Calculated properties

Crystal	Space group	Functional	Remark	Result
Au6In2SnSb	Pmm2	r²SCAN	-	volume of the unit cell (Z = 1) 222.4 Å³; volume per atom 22.24 Å³
CuAu-I-type Ga₂AsSb	-	PBE+D3(BJ)	-	volume of the unit cell 103.8 Å³; number of atoms in the cell 4
ZnSnSSe	Cm	GGA-PBEsol	-	volume of the unit cell (16 atoms) 416.1 Å³
Pt₃Zn₃Si₂	Pmmm	GGA-PBEsol	-	volume of the unit cell (8 atoms) 111.7 Å³
AgTi₂C	R3̄m	r²SCAN	-	volume of the unit cell (hexagonal axes) 169.6 Å³; number of atoms in the cell 12
Al₅GaHf₂	Pbam	r²SCAN	-	volume of the unit cell (16 atoms) 267.2 Å³
MgCd₂STe₂	P3m1	GGA-PBEsol	-	volume of the unit cell (6 atoms) 183.1 Å³
CdGeAsP	I2₁2₁2₁	r²SCAN	-	volume of the unit cell 381.1 Å³; number of formula units Z 4; volume per atom 23.82 Å³
alpha-Ti	-	rev-vdW-DF2	-	volume of the unit cell (2 atoms) 33.90 Å³; volume per atom 16.95 Å³
rutile GeO2	P42/mnm	PET-OMAD-S (machine-learned potential)	-	volume of the unit cell 56.51 Å³; number of atoms in the cell 6
bct In	-	PET-OMat-S (machine-learned potential)	-	volume of the unit cell 54.89 Å³; number of atoms in the cell 2
CuPtNb₂	I4/mmm	r²SCAN	-	volume of the unit cell 124.4 Å³; number of formula units Z 2
Sc2In2YN5	R3m	GGA-PBEsol	-	volume of the unit cell (hexagonal axes, 30 atoms) 370.2 Å³
Ni₄PdMn	F4̄3m	HISS	doubtful	volume of the unit cell (Z = 4) 300.2 Å³
Zr2TeSe6	C2/m	MACE-MPA-0 (machine-learned potential)	-	volume of the unit cell (Z = 2) 523.3 Å³
Sn₄ZrHfBa₂O₁₄	C2	MACE-MPA-0 (machine-learned potential)	-	volume of the unit cell 736.8 Å³; number of formula units Z 2